B3LYP-D3(BJ) run on HF with O=C(O)C(F)(F)C(F)(F)F at 120 °C and 3000 Pa (remark: the pressure is the additive's, beside 1,000 Pa of HF) finished: helper's saddle energy on nitride = -0.48 eV, helper's saddle energy on oxide = 0.25 eV